Simulation summary

formula	symmetry	system	method	result
Fe2O(SO4)2	C2/m	(10-1) surface, ending in O over FeO2, from the bulk band edges	r2SCAN+U	surface ionization energy 7.89 eV
Mg2SeI2	R-3m	sheet, 2 layers	r2SCAN+rVV10	surface ionization energy 6.44 eV
Cl<sub>2</sub>Se<sub>2</sub>Zr	-	F<sub>Cl</sub> in a sheet, 25% F substitution	WC	ionization energy 5.80 eV
orthorhombic InK<sub>2</sub>NaSb<sub>2</sub>	Cmce	(110) slab, K termination above Sb and Na, from the bulk band edges	HSE06	surface ionization energy 3.89 eV